Computed values

La₂FeGaO₆ (space group P2₁/c, No. 14), 300 K; r²SCAN+U; 50% quantile of the κL-weighted phonon frequency distribution 55 1/cm; 90% quantile of the κL-weighted phonon frequency distribution 239 1/cm
Ni₉Sn₂Sb (space group P4/mmm, No. 123); DFT-r2SCAN; optical reflectivity R at 450 nm 48 %; optical reflectivity R at 550 nm 62 %; optical reflectivity R at 633 nm 68 %; optical reflectivity R at 650 nm 69 %
GeS₂(110) slab (space group Fd-3m, No. 227); DFT-r2SCAN; surface energy γ 0.3 J/m^2
Sr2Cu4Ge3Si (space group P-4m2); DFT-r2SCAN; electric field gradient Vzz at Sr 1.95 ×10²¹ V/m²; quadrupole asymmetry parameter for strontium 0.17; absolute value of the nuclear quadrupole coupling constant of strontium 14.4 MHz; highest ν_NQR(Sr) 2.39 MHz; electric field gradient Vzz at Si -4.41 ×10²¹ V/m²; quadrupole asymmetry parameter for silicon 0.00
MgCu₂GeTe₄ (space group I-42m, No. 121), As_Te center, 25% As-doped; DFT (LDA); calculated ε(lowest unoccupied) − ε(highest occupied) 0.000 eV
Li₄RhIrO₆ (space group C2, No. 5); DFT-r2SCAN; hull distance 1 meV atom⁻¹; E_coh 4.57 eV per atom; theoretical density 6.46 g/cc; formation energy with SOC -1.595 eV per atom; binding energy per atom relative to free atoms (SOC included) 4.51 eV per atom
NiCu16ZnGe6 (space group Pm), (100) surface, no spin; DFT-r2SCAN; surface energy γ 1.1 J/m^2
Mn₆ZnGeN₂ (space group P4/mmm, No. 123); r²SCAN, harmonic; maximum phonon energy ħω_max (r²SCAN) 664 1/cm; DFT (r2SCAN) frequency of the lowest-lying period-doubling lattice mode (imaginary taken as negative) 39 1/cm; edge wavenumber ratio ν_high/ν_low for the first gap in the r2SCAN lattice vibration spectrum (1 in the absence of a gap) 1.14; volumetric heat capacity at 298 K in the harmonic approximation (r2SCAN) 2.853 MJ/(m³·K)
Zr4RhGa (space group I422); DFT-r2SCAN; interband part of Im ε(ω) at a photon energy of 0.5 eV 127; interband part of Im ε(ω) at a photon energy of 0.75 eV 77; interband part of Im ε(ω) at a photon energy of 1 eV 54; interband part of Im ε(ω) at a photon energy of 1.25 eV 41; interband part of Im ε(ω) at a photon energy of 1.5 eV 28; interband part of Im ε(ω) at a photon energy of 2 eV 17
ZrAuIn (space group F-43m, No. 216), Ga_In center, at the allowed chemical potentials that minimize its formation energy; r²SCAN with HSE06 band edges; formation energy with the Fermi level at midgap 0.21 eV
La₃Ir₂Ge₃ (space group Cmcm, No. 63); DFT-r2SCAN; formation energy per atom -0.9 eV per atom
GdBi₃Fe₄O₁₂ (space group Pm, No. 6); r²SCAN+U (remark: the magnetic order is undecided); maximum local magnetic moment 6.86 μB; magnetisation μ0M 0.34 T; ferromagnetic stabilization energy relative to the lowest competing magnetic order -161 meV per magnetic atom
Ba₂Sr₃InAl₅(10-11) slab (space group P-6m2, No. 187), terminated by half a layer of Sr over Al (out of BaAl) and Al; DFT-r2SCAN; WF 2.5 eV
InGa₂As₃ (space group Cc, No. 9), neutral V_Ga center, under Ga-rich growth conditions, 4a site at x = 0.0, y = 0.42, z = -0.0; r²SCAN+rVV10 (remark: ends as As on Ga's site beside a vacancy of As); ΔEf 3.5 eV
Co₂Al₉ (101) on a discandium carbide (0001) substrate; r²SCAN+rVV10; work of separation 2.69 J/m^2; closest atomic contact across the interface 2.41 Å; Φ(Co₂Al₉) − Φ(Sc₂C) -0.10 eV
W₃Si₄ (space group I4/mmm, No. 139), +3.38% [110]/[001] shear strain; PET-OMat-S (machine-learned potential); lowest zone-center optical phonon frequency (negative if imaginary) 116.1 1/cm